Compound, Symmetry, System, Method, Remark, Result
HgLi₂Cl₃I, P1, -, r2SCAN, doubtful, hole eff. mass (directional harmonic avg.) 2.327 m₀
Mg₆Te₅Se, C2/m, "ε = -3.6% along [010], all other strain components zero", LAK, -, hole eff. mass (directional harmonic avg.) 0.375 m₀; E(ε) − E(0) 10.79 meV atom⁻¹; uniaxial stress (tension positive) -3.864 GPa
Li₄OBr₂, I4/mmm, "(110) biaxial strain, ε = +1%", r²SCAN-L, -, hole eff. mass (directional harmonic avg.) 2.680 m₀; ⟨σ∥⟩ (tension positive) 0.832 GPa
HfIn₂Br₂I₄, C2/m, "(100) biaxial strain, ε = +3%", HSE06, doubtful, hole eff. mass (directional harmonic avg.) 1.113 m₀
TaLuN₂O, P4mm, under 10 GPa pressure, WC, -, hole eff. mass (directional harmonic avg.) 0.420 m₀
Hg₂Mg₂S₃Se, P3m1, -, r2SCAN, -, hole eff. mass (directional harmonic avg.) 0.334 m₀
PtNiBa₂O₆, P3m1, -, PBEsol, doubtful, hole eff. mass (directional harmonic avg.) 2.477 m₀
Pb₃O₄, Pbam, "(001) biaxial strain, ε = +1%", PBEsol, -, hole eff. mass (directional harmonic avg.) 0.465 m₀; E(ε) − E(0) 0.832 meV atom⁻¹; ⟨σ∥⟩ (tension positive) 0.774 GPa
Mg₄RbSb₃, P4/mmm, [001] axis strained uniaxially by -0.5%, r²SCAN+D4, -, hole eff. mass (directional harmonic avg.) 0.552 m₀; E(ε) − E(0) 0.083 meV atom⁻¹; uniaxial stress (tension positive) -0.173 GPa
Ta₂PbO₆, C2/m, -, PBEsol+U, -, hole eff. mass (directional harmonic avg.) 0.695 m₀
Zn₅HgS₆, P3m1, -, r²SCAN+rVV10, -, hole eff. mass (directional harmonic avg.) 0.570 m₀
Al₆Se₅S, P3m1, under 1 GPa pressure, PBEsol+D3(BJ), -, hole eff. mass (directional harmonic avg.) 0.450 m₀
BiLuSr₂O₆, Fm3̄m, -, OFR2, doubtful, hole eff. mass (directional harmonic avg.) 0.920 m₀
Zn₂PbCs₂O₄, C2/m, -, PBEsol, -, hole eff. mass (directional harmonic avg.) 2.230 m₀
rhombohedral perovskite NbKO₃, -, shear strain of +1.5% between the [112̄0] and [11̄00] directions, PBEsol, doubtful, hole eff. mass (directional harmonic avg.) 1.538 m₀
SnGa₂ZnN₄, Pm, -, LAK, -, hole eff. mass (directional harmonic avg.) 0.421 m₀
SnGe₂S₆, C2/c, -, PBEsol, doubtful, hole eff. mass (directional harmonic avg.) 1.012 m₀
C5H5N3O, P-1, -, MS1, doubtful, hole eff. mass (directional harmonic avg.) 2.155 m₀
ZrCdN₂, I4₁/amd, -, LDA, -, hole eff. mass (directional harmonic avg.) 0.577 m₀
TaTlF₆, R3̄, -, PBEsol, doubtful, hole eff. mass (directional harmonic avg.) 1.171 m₀
Al₂SrO₄, Pnma, -, MGGAC, -, hole eff. mass (directional harmonic avg.) 1.332 m₀
Sr₂GeO₄, I4/mmm, -, PBEsol, doubtful: it relaxed to a cell whose proportions differ from the given one's by over 8%, hole eff. mass (directional harmonic avg.) 1.288 m₀
1T-HfS₂, P3̄m1, "ε = +2% along [0001], all other strain components zero", vdW-DF-C09, -, hole eff. mass (directional harmonic avg.) 0.694 m₀; E(ε) − E(0) 1.171 meV atom⁻¹; uniaxial stress (tension positive) 0.813 GPa
C₇H₆ClNO₂, P1̄, under 4.5 GPa pressure, r2SCAN, -, hole eff. mass (directional harmonic avg.) 3.164 m₀